Crystal & Symmetry & Functional & Result \\
\hline
NiIn$_2$ & Fm$\bar{3}$m & MS2 & cell volume (12 atoms) 228.8 Å³; volume per atom 19.07 Å³ \\
TaSiC2 & P-4m2 & HSE06 & unit cell volume 49.13 Å³; number of formula units Z 1; volume per atom 12.28 Å³ \\
Ni$_5$SnO$_4$(BO$_3$)$_2$ & P2$_1$/c & r²SCAN+U & conventional cell volume 350.3 Å³; number of atoms in the cell 36 \\
SrHgPb & P63mc & LDA & unit-cell volume 168.7 Å³; number of atoms in the cell 6 \\
SnGe$_7$Si$_4$ & P1 & r2SCAN & cell volume 272.5 Å³; number of formula units Z 1 \\
double perovskite Ba$_2$EuSbO$_6$ & - & RPBE & cell volume (40 atoms) 653.2 Å³ \\
Nb$_3$Al$_5$ & Cmmm & PBEsol & cell volume 257.6 Å³; number of formula units Z 2 \\
K$_8$Zn$_4$Ge$_4$O$_{15}$(O$_2$) & P2$_1$ & r2SCAN & unit cell volume (66 atoms) 1003 Å³ \\